First-principles data

La2FeInO6 [P21/c]; r2SCAN+U; shear modulus μ: 71.3 GPa; elastic modulus (E): 187 GPa; lateral contraction ratio ν: 0.31; theoretical density: 6.85 g cm⁻³; bulk modulus: 167 GPa; A^U: 0.11
MgZn2-type BaNa2; r2SCAN; average Bader charge of Ba: -0.12 e